Simulation summary

compound  space group  theory  result  experiment
enargite Cu3AsS4  -  r2SCAN meta-GGA  B/G 2.21; longitudinal elastic wave velocity (vl) 5.38 km/s; transverse speed of sound 2.86 km/s; vm 3.20 km/s; ΘD 362 K; amorphous limit of the lattice thermal conductivity 0.90 W/m·K  Cu3AsS4 (phase not stated): longitudinal speed of sound = 5.5 km/s (298 K, ultrasound), transverse speed of sound = 3.3 km/s (298 K, ultrasound)
Ca6BiO8  Fm-3m  r2SCAN meta-GGA  reflectance (λ = 450 nm) 14 %; reflectance (λ = 550 nm) 11 %; reflectance (λ = 633 nm) 10 %; reflectance (λ = 650 nm) 10 %  -
Ti6RuZn5  Cmmm  r2SCAN meta-GGA  K0 139 GPa  -
Pb2Zn2Se3Te  C2  MN15-L  average electron effective mass 0.41 m0  -